First-principles data

tetragonal ThGeSe [I4/mmm] was studied in PBEsol, where its phonon-limited (1/ρ)(dρ/dT) at T = 300 K equals 0.34 % per K.
Within PBEsol, NiTe [R-3m] is found to have a phonon-limited (1/ρ)(dρ/dT) at T = 300 K of 0.35 % per K.